Simulation summary

1. Ti3Ga7 (C2/m): r2SCAN elastic shear modulus 66.8 GPa, elastic modulus (E) 168 GPa, Poisson coefficient 0.25, theoretical density 6.81 g/cm^3, B 113 GPa, universal anisotropic index 0.14
2. MnPtCu (Pmm2): r2SCAN elastic shear modulus 83 GPa, elastic modulus (E) 214 GPa
3. lanthanum oxytelluride (P-3m1): r2SCAN+rVV10 elastic shear modulus 47 GPa, elastic modulus (E) 121 GPa
4. LaCuAlSi2 (I-4m2): r2SCAN elastic shear modulus 45.8 GPa, elastic modulus (E) 119 GPa, Poisson coefficient 0.30, theoretical density 5.23 g/cm^3, B 96.8 GPa, universal anisotropic index 0.28
5. SrCa2Y6O12 (P-6): r2SCAN elastic shear modulus 66 GPa, elastic modulus (E) 168 GPa
6. CeOs4B4 (P4_2/n): r2SCAN elastic shear modulus 132 GPa, elastic modulus (E) 341 GPa, Poisson coefficient 0.29, theoretical density 13.8 g/cm^3, B 270 GPa, universal anisotropic index 0.44
7. Sr2Mg3 (Fdd2): r2SCAN elastic shear modulus 10.0 GPa, elastic modulus (E) 26.2 GPa, Poisson coefficient 0.31, theoretical density 2.33 g/cm^3, B 22.4 GPa, universal anisotropic index 0.53
8. Ba2Gd2Cu2Ti2O11 (Pmc2_1): r2SCAN+U elastic shear modulus 74 GPa, elastic modulus (E) 188 GPa